Computed values

compound, symmetry, method, result
cubic HfNiZnAl, F-43m, r²SCAN, N_5d(EF) of Hf in states/(eV·Hf atom) 0.49; N_3d(EF) of Ni in states/(eV·Ni atom) 0.39; N_3d(EF) of Zn in states/(eV·Zn atom) 0.009; N_3p(EF) of Al in states/(eV·Al atom) 0.18
monoclinic HfNbSe2Te2, Cm, HSE06+D3(BJ), theoretical Eg 0.00 eV
orthorhombic C20H10N4O4, Cmce, r2SCAN+rVV10, energy above the convex hull 251 meV per atom; energy of cohesion 5.62 eV per atom; volumetric mass density 1.65 g cm⁻³
rhombohedral Ti4Ru3, R-3, PET-OMat-S (machine-learned potential), lowest q = 0 optical phonon frequency ν_opt (minus sign if imaginary) 156.7 1/cm